{"formula": "SiHS", "sg": "Fdd2", "xc": "r2SCAN meta-GGA", "magnetization M [μ_B/atom]": 0.00}
{"formula": "Sr2ScRuO6", "sg": "P21/c", "xc": "r²SCAN+rVV10", "E_f [eV/atom]": -2.84}
{"formula": "rock-salt CaS", "sg": "Fm-3m", "case": "-1.2% uniaxial strain along [001]", "xc": "PET-OMAD-S (machine-learned potential)", "E(ε) − E(0) [meV atom⁻¹]": 1.348, "tension-positive uniaxial stress [GPa]": -1.640}
{"formula": "Na2ZnO2", "sg": "C2/c", "xc": "r²SCAN+U", "crystallographic density Dx [g/cm3]": 3.62, "E_hull (compound itself excluded from the hull) [meV atom⁻¹]": 9}